{"compound": "MgLaCu2Al", "space_group": "I-4m2", "method": "r2SCAN+rVV10", "density of states within about 0.4 eV of the Fermi level [states/eV per atom]": 0.714}
{"compound": "half-Heusler TaFeSb", "space_group": "F-43m", "system": "at 600 K", "method": "r²SCAN", "lattice thermal conductivity [W/(m K)]": 15, "isotopically pure lattice thermal conductivity [W/(m K)]": 15, "lattice thermal conductivity in 100 nm grains [W/(m K)]": 9.9, "lattice thermal diffusivity [mm²/s]": 6.3, "isochoric heat capacity [MJ/(m³ K)]": 2.35, "heat capacity weighted anharmonic linewidth percent of frequency": 0.88}
{"compound": "In3Cr2Br9", "space_group": "P3m1", "method": "r2SCAN+U+rVV10", "formation energy [eV/atom]": -0.88}
{"compound": "Al3Cu2CoZrSc2", "space_group": "Amm2", "method": "r²SCAN", "magnetisation [T]": 0.080, "spin polarisation at Fermi level [%]": -9}
{"compound": "Cd2RbBO3BrCl", "space_group": "R3", "method": "GGA-PBEsol", "mean electronic relative permittivity": 2.649, "long-wavelength refractive index (mean over directions)": 1.627, "birefringence (extraordinary less ordinary index)": 0.013}
{"compound": "Tl2Pb2NpO6", "space_group": "C2/m", "method": "r²SCAN", "magnetic moment [μB/atom]": 0.09}
{"compound": "NbCoAl", "space_group": "P-62m", "method": "r²SCAN", "theoretical band gap [eV]": 0.00}
{"compound": "VUSr2O6", "space_group": "P21/c", "method": "r2SCAN+U", "nearest neighbours (V–O) [Å]": 2.01, "nearest neighbours (U–O) [Å]": 2.12, "nearest neighbours (Sr–O) [Å]": 2.53}
{"compound": "CrI3", "space_group": "C2/m", "system": "at 300 K", "method": "r2SCAN+U+rVV10", "cubic forces at classical thermal displacements percent of harmonic": 18, "four phonon percent of heat carrying phonons scattering": 8, "tunnelling percent of conductivity": 2}
{"compound": "RuCo3", "space_group": "P63/mmc", "system": "double counting: fixed, bands: pbesol, kelvin: 600", "method": "PBEsol+DMFT at 600 K with a fixed double counting", "magnetic ions' share of the states at the poorer edge of the gap by DMFT, taken as 0 if there is no gap or a wide band sets it [%]": 0.00}
{"compound": "W(110) on YF3(111) (β-YF3 structure)", "method": "r2SCAN+rVV10 with HSE06 band edges", "electron barrier [eV]": 3.70}
{"compound": "Ir2In3", "space_group": "Immm", "method": "r²SCAN", "bulk modulus [GPa]": 141}